Simulation summary

Task: estimate the PET-OMat-S (machine-learned potential) result for TaNiF₆ (Fm3̄m).
Answer: cell volume 571.3 Å³ and number of formula units Z 4

Task: estimate the r²SCAN result for PdBaKH₃ (P6₃/mmc).
Answer: cell volume 222.1 Å³ and number of atoms in the cell 12

Task: estimate the PBEsol result for Ti₄C₃ (R3m).
Answer: cell volume (hexagonal axes, Z = 3) 237.2 Å³ and volume per atom 11.30 Å³

Q: What does r²SCAN give for Mn₃LiK₄H₁₂ (Im3̄m)?
A: The cell volume is 492.8 Å³, the number of atoms in the cell is 40 and the volume per atom is 12.32 Å³.

Q: What does r2SCAN+U give for Fe₂B₃O₈H (Fmm2)?
A: The cell volume (Z = 8) is 870.2 Å³.

Q: What does r2SCAN+rVV10 give for WSc₂N₄ (Pnma)?
A: The cell volume is 362.3 Å³ and the number of atoms in the cell is 28.

Task: estimate the PBEsol result for cesium hafnium bromide (Cs₂HfBr₆) (R3̄m).
Answer: cell volume (hexagonal axes, Z = 3) 940.8 Å³

Task: estimate the PET-OMat-S+D3(BJ) (machine-learned potential) result for lithium thiogallate (LiGaS₂) (Fdd2).
Answer: cell volume (32 atoms) 623.4 Å³